DFT results

[TM] Ru3PtCu2Al6 (I4mm): conventional cell volume (Z = 2) = 315.9 Å³
[r²SCAN+D3(BJ)-ATM] tetragonal chalcocite (cuprous sulfide): conventional cell volume (12 atoms) = 172.2 Å³
[HSE06] Cu2ZnGeSe3Te (Cm): conventional cell volume = 374.2 Å³, number of atoms in the cell = 16, volume per atom = 23.39 Å³
[MACE-MPA-0 (machine-learned potential)] In4NP2As (P3m1): conventional cell volume = 390.4 Å³, number of atoms in the cell = 16
[RPBE] Na3N (sodium nitride) (P63/mmc): conventional cell volume = 142.1 Å³, number of atoms in the cell = 8, volume per atom = 17.77 Å³
[PET-OMat-S (machine-learned potential)] Sn2Si4C5Ge (Pm): conventional cell volume (Z = 1) = 166.0 Å³, volume per atom = 13.83 Å³
[r²SCAN+D3(BJ)] Zn2Al2Se5 (P-3m1): conventional cell volume (Z = 1) = 199.3 Å³
[PET-MAD-S 1.6 (machine-learned potential)] MgBiS2I (C2/m): conventional cell volume (Z = 4) = 521.8 Å³, volume per atom = 26.09 Å³